InGaS2 in I4/mcm
functional: PBEsol
unit cell volume (16 atoms): 356.2 Å³

orthorhombic MgCaZn3Te5 in Imm2
functional: rVV10
cell volume V: 667.4 Å³
number of formula units Z: 2

orthorhombic Cu3TiS2Te2 in Cmm2
functional: PET-OMAD-S (machine-learned potential)
volume of the unit cell (Z = 2): 349.1 Å³

L12 VPd3
functional: HSE06
remark: doubtful
volume of the conventional unit cell (4 atoms): 59.90 Å³

rhombohedral TlFeO2 in R32
functional: r2SCAN+U
cell volume (hexagonal axes, Z = 6): 387.4 Å³

InW2N5 in Pbam
functional: r2SCAN
volume of the unit cell: 242.1 Å³
number of atoms in the cell: 16

Ga2AlN2As in Imm2
functional: r2SCAN
unit-cell volume (Z = 2): 171.0 Å³

triclinic SrSn3O7 in P-1
functional: r2SCAN
conventional cell volume (22 atoms): 290.6 Å³

B2 MoW in Pm-3m
functional: PET-OMat-S (machine-learned potential)
unit cell volume: 31.95 Å³
number of formula units Z: 1

trigonal Ga3InAs4 in P3m1
functional: r2SCAN
cell volume: 193.2 Å³
number of formula units Z: 1

trigonal NaAu3Se2 in P-3m1
functional: vdW-DF-cx
unit-cell volume: 151.2 Å³
number of formula units Z: 1

tetragonal HfFePt2 in P4/mmm
functional: r2SCAN
volume of the conventional unit cell (4 atoms): 61.73 Å³
volume per atom: 15.43 Å³

Mg15La6Mn8C in Fm-3m
functional: PBE
volume of the conventional unit cell: 2768 Å³
number of formula units Z: 4

orthorhombic BaAuSn in Pnma
functional: PBEsol
volume of the unit cell: 330.2 Å³
number of atoms in the cell: 12

orthorhombic Ag4Cr2O5 in Fddd
functional: PBE+U
volume of the unit cell: 1213 Å³
number of formula units Z: 8

tetragonal CaSn2Bi in P4/mmm
functional: PBE
volume of the conventional unit cell: 115.3 Å³
number of formula units Z: 1
volume per atom: 28.82 Å³